First-principles data

We ran AFQMC on rocksalt SrO (space group Fm-3m) and found that its cohesive energy (E_coh) is 5.210 eV per atom. Experiment gives it a cohesive energy of 239.8 kcal/mol (rock salt).
We ran AFQMC on Be4SeS3 (space group Amm2) and found that its cohesive energy (E_coh) is 4.387 eV per atom.
When SnInBaH (space group P3m1) is calculated with AFQMC, the cohesive energy (E_coh) is 3.120 eV per atom.
When Zr5C4 (space group R-3m) is calculated with DFT (r2SCAN), the cohesive energy (E_coh) is 7.45 eV per atom and the crystal density is 6.39 g/cc.
When V9Mo (space group C2/m) is calculated with DFT (r2SCAN), the cohesive energy (E_coh) is 4.80 eV per atom and the crystal density is 6.76 g/cc.
When Ca12SrBa3 (space group P4/mmm) is calculated with DFT (r2SCAN), the cohesive energy (E_coh) is 2.02 eV per atom and the crystal density is 2.12 g/cc.
When MgSrO2 (space group P4/mmm) is calculated with AFQMC, the cohesive energy (E_coh) is 4.823 eV per atom.
When AlAgO2 (space group P3m1) is calculated with AFQMC, the cohesive energy (E_coh) is 5.122 eV per atom.